## VGaO4 [#63]
r2SCAN results
net magnetic moment: 0.00 μB/formula unit

## Mg2As2O7 [#5]
r2SCAN+U results
total magnetic moment: 0.00 μB per formula unit

## Zr6CN2 [#162]
r2SCAN results
remark: the magnetic order is undecided
total magnetic moment: 2.08 μB/formula unit

## Ta2NbCr3N6 [P31m]
PBEsol results
remark: another spin order may be lower
net moment: 3.66 μB/formula unit

## Al3Ru [#136]
r2SCAN results
magnetic moment per formula unit: 0.00 μB

## NiSO4·4H2O [#1]
r2SCAN+rVV10 results
remark: the magnetic order is undecided
net magnetic moment: 2.00 μB per formula unit

## PtNaP [#187]
r2SCAN results
magnetic moment per formula unit: 0.00 μB

## In2TiF6 [P-3m1]
HSE06+D3 results
net moment per formula unit: 0.00 μB

## BeZn3Se4 [#121]
r2SCAN+rVV10 results
net magnetic moment: 0.00 μB/formula unit

## MoLa2O5 [#87]
r2SCAN+U results
magnetic moment: 0.00 μB per formula unit

## HfAlTe3 [#148]
r2SCAN results
total spin moment: 0.00 μB per formula unit

## Pd2LiSb2 [#187]
r2SCAN results
total spin moment per formula unit: 0.00 μB

## Mn2InYO7 [#74]
r2SCAN-L results
remark: another spin order may be lower
total magnetic moment per formula unit: 6.00 μB

## VFe3Li2O8 [#44]
r2SCAN+U results
net magnetic moment per formula unit: 5.00 μB

## FeKF4 [#25]
HSE06 results
total magnetic moment: 1.67 μB/formula unit

## IrTi2Ba4O10 [#64]
r2SCAN results
net magnetic moment: 0.00 μB per formula unit

## Rb3CsCl4 [#166]
r2SCAN+rVV10 results
net magnetic moment per formula unit: 0.00 μB

## VAg3S4 [#121]
r2SCAN results
net magnetic moment: 0.00 μB/formula unit

## Os2NBr8 [#12]
rev-vdW-DF2 results
magnetic moment per formula unit: 0.00 μB

## Hg2Ag2SiS5 [#5]
r2SCAN results
net magnetic moment per formula unit: 0.00 μB

## Re3Mo5 [#134]
r2SCAN results
net moment per formula unit: 0.00 μB

## NbMnAl [P63/mmc]
PBEsol results
remark: another spin order may be lower
total spin moment per formula unit: 2.02 μB

## PdNiCr8 [#65]
LDA results
total magnetic moment: 0.00 μB per formula unit

## Pb2Zr3N2 [#166]
r2SCAN results
net moment per formula unit: 0.00 μB

## Mn4ScSi2 [#136]
r2SCAN results
net magnetic moment: 0.00 μB/formula unit

## perovskite MnNaF3
r2SCAN+D3 results
remark: in its own antiferromagnetic order
total spin moment per formula unit: 0.00 μB

## Mn4SiO6 [#82]
r2SCAN+U results
net magnetic moment: 0.00 μB/formula unit

## V2PdAgS4 [#164]
r2SCAN results
magnetic moment per formula unit: 0.00 μB

## BiTi3Te [#129]
r2SCAN results
total spin moment per formula unit: 0.4 μB

## Cu2LiAs [#225]
PBEsol results
net moment: 0.00 μB per formula unit

## NiCoRu [#12]
vdW-DF-C09 results
remark: another spin order may be lower
magnetic moment per formula unit: 1.83 μB

## Cd3Mg3Se2S4 [#115]
r2SCAN+rVV10 results
total magnetic moment: 0.00 μB per formula unit